Simulation summary

NaWO3 (space group Pnma)
functional: r²SCAN
cell volume V (Z = 4): 229.4 Å³

TaNCl (space group Pmmn)
functional: r²SCAN
cell volume V: 110.2 Å³
number of atoms in the cell: 6

VCu4Sb (space group P4/mmm)
functional: r²SCAN
cell volume V (12 atoms): 161.9 Å³
volume per atom: 13.49 Å³

CuAuSn (space group I4/mmm)
functional: MS-PBEl
cell volume V (Z = 4): 213.5 Å³

GaOCl (space group P21/m)
functional: HSE06+D3
remark: doubtful: it relaxed to a cell whose proportions differ from the given one's by over 8%
cell volume V: 118.8 Å³
number of formula units Z: 2
volume per atom: 19.80 Å³

CaGeO3 perovskite (space group Pnma)
functional: LDA
cell volume V (20 atoms): 201.2 Å³

Ge2SiC (space group P3m1)
functional: GGA-PBEsol
cell volume V (4 atoms): 65.14 Å³
volume per atom: 16.28 Å³

Re2PtC (space group P63/mmc)
functional: r²SCAN
cell volume V: 100.2 Å³
number of atoms in the cell: 8

AgCuF5 (space group P-1)
functional: r²SCAN
cell volume V: 92.33 Å³
number of formula units Z: 1

Ti2Sn3O10 (space group P21)
functional: r²SCAN
cell volume V: 343.5 Å³
number of formula units Z: 2
volume per atom: 11.45 Å³

Bi2TiO5 (space group Cm)
functional: r²SCAN
cell volume V (160 atoms): 2474 Å³

K2AgSbF6 (space group Fm-3m)
functional: PET-OMat-S (machine-learned potential)
cell volume V: 782.8 Å³
number of formula units Z: 4

IrB (space group P-6m2)
functional: r²SCAN
cell volume V (2 atoms): 21.52 Å³
volume per atom: 10.76 Å³

Cu3Au12In (space group P4/mmm)
functional: r²SCAN
cell volume V: 267.2 Å³
number of formula units Z: 1
volume per atom: 16.70 Å³

In2GaAl2P3Sb2 (space group C2)
functional: r²SCAN
cell volume V: 1031 Å³
number of formula units Z: 4
volume per atom: 25.76 Å³

Pb2ZrSnO6 (space group P4mm)
functional: MACE-MPA-0+D3(BJ) (machine-learned potential)
cell volume V: 144.2 Å³
number of atoms in the cell: 10